First-principles data

Within r2SCAN+rVV10 with HSE06 band edges, Sn on Mo's site in 2H-MoS2 (P63/mmc) (in the growth that favours it most) is found to have a formation energy with Fermi level at valence band top (charge +1) of 3.92 eV, a formation energy with Fermi level at valence band top (charge 0) of 3.90 eV, a formation energy with Fermi level at valence band top (charge -1) of 4.30 eV and a formation energy with Fermi level at valence band top (charge -2) of 5.24 eV.
Within r2SCAN, Mg3Sn2 (R-3c) is found to have a bulk modulus of 47 GPa.
Ti2Rh (Fd-3m) was studied in HSE06, where its density of states within about 0.2 eV of the Fermi level equals 1.270 states/eV per atom.
Within r2SCAN, Pd2AgZn (P4/mmm) is found to have an electron phonon coupling lambda of 0.11, a three lowest branches share of lambda of 41 %, a superconducting temperature of 0.00 K, a superconducting temperature anisotropic of 0.00 K, a Sommerfeld coefficient with phonon enhancement of 2.4 mJ/(K² mol of formula units) and a states of both spins at Fermi level of 0.23 per eV per atom.
Within r2SCAN, the (013) facet of SrAu2P4 (Fddd) (outermost layer P, subsurface P and SrAu2, from the bulk band edges) is found to have a surface ionization energy of 4.3 eV.
La4PTe2S (P2/m) was studied in r2SCAN+rVV10, where its calculated band gap equals 0.0 eV.
An interstitial Co atom in beta-germanium diselenide was studied in the study of a defect in DD-RSH-CAM (with r2SCAN+rVV10's lattice and size correction), where its defect's donor level by DD-RSH-CAM, below the conduction-band bottom equals 1.11 eV, its defect's acceptor level by DD-RSH-CAM, above the valence-band top equals 2.13 eV and its defect's deepest level by DD-RSH-CAM, from the nearer band edge equals 1.15 eV.
Within r2SCAN, LaNiP (P63/mmc) is found to have a band centre from the Fermi level (filled shells, P 3p) of -3.49 eV.
Within r2SCAN, Ca2Cu2Ag (C2/c) is found to have an absorption of a small sphere in water (400 to 700 nm) of 37 μm²/μm³ and an absorption of a small sphere in water (700 to 1350 nm) of 4.6 μm²/μm³.
Within r2SCAN+rVV10, Li2PbCeCl8 (P-1) is found to have an electrons per atom (filled shells, Pb 6s) of 2.0, a band centre from the valence band top (filled shells, Pb 6s) of -5.74 eV, an electrons per atom (filled shells, Pb 6p) of 1.2, an electrons per atom (filled shells, Ce 5d) of 2.0, an electrons per atom (filled shells, Ce 4f) of 1.0 and a band centre from the valence band top (filled shells, Ce 4f) of -1.40 eV.
ZnSn2Cl6 (C2/c) was studied in r2SCAN, where its net moment equals 0.0 μB/atom.
Bi(NO3)(SeO3) (C2/c) was studied in r2SCAN+rVV10, where its volume equals 13 Å³/atom.
Within vdW-DF, the (101) facet of ThCr2Si2-type BaRu2As2 (t_film = 3.9 Å) (remark: doubtful: the gap is so narrow that the bands may be crossed or inverted) is found to have a calculated smallest direct gap of 0.103 eV.
Within r2SCAN, Sr2Ag2NiO2Se2 (I4/mmm) is found to have a volume of 18 Å³/atom.
Within HSE06, In on C's site in 4H-SiC (P63mc) (site 2b at 1/3 2/3 0.44) (remark: further charges may be stable) is found to have a zero phonon line (hole capture at charge -1) of 2.07 eV, a relaxation energy (hole capture at charge -1) of 0.34 eV, a mean phonon energy (hole capture at charge -1) of 82 meV, a lower bound on the Huang Rhys factor (hole capture at charge -1) of 4.1, a classical barrier to nonradiative capture (hole capture at charge -1) of 2.25 eV and an emission peak if radiative (hole capture at charge -1) of 1.74 eV.
CaZn4 (Cmcm) was studied in r2SCAN, where its energy of formation equals -0.2 eV/atom.
YRh3H6 (R32) was studied in r2SCAN, where its nearest neighbours (Rh–H) equals 1.76 Å and its nearest neighbours (Y–H) equals 2.36 Å.
Within r2SCAN, VFe3Ni12 (P4/mmm) is found to have a field gradient Vzz (V) of 0.59 ×10²¹ V/m², a field gradient's asymmetry (V) of 0.00, a quadrupole coupling size (V) of 0.740 MHz and a highest NQR line (V) of 0.159 MHz.
Within r2SCAN, GeSi3 (P2/m) (-1% biaxial strain parallel to (010)) is found to have a volume of 20 Å³/atom.
Within r2SCAN+U, MnGaNbO6 (P42nm) (at T = 300 K) is found to have a frequency below which heat is carried (50%) of 90 cm-1 and a frequency below which heat is carried (90%) of 239 cm-1.
Within r2SCAN with HSE06 band edges, an Al interstitial in theta-alumina (optimal growth conditions for forming the defect) (remark: further charges may be stable) is found to have a formation energy with Fermi level at valence band top (charge +3) of -7.20 eV, a formation energy with Fermi level at valence band top (charge +2) of -2.56 eV and a formation energy with Fermi level at valence band top (charge +1) of 1.95 eV.
a-Ta23.6Ti3.3Lu3O70.1 was studied in r2SCAN with HSE06's shift (remark: a learned potential made the glass), where its calculated Tauc gap equals 4.555 eV and its refractive index at 633 nm equals 2.136.
C13H10F3NO2 (P-1) was studied in r2SCAN+rVV10, where its hole mass (at 2° from a) equals 1.6 m_e and its hole mass (at 9° from b) equals 33 m_e.
Within LDA, MnCo3Pd2Ni2 (P-4m2) is found to have a density of states within about 0.2 eV of the Fermi level of 1.104 states/eV per atom, a spin polarisation near the Fermi level of -32.57 %, a shear modulus (Hill average) of 98.49 GPa, a Young's modulus (Hill average) of 256.6 GPa, an elastic constant C11 of 296.3 GPa and an elastic constant C12 of 183.9 GPa.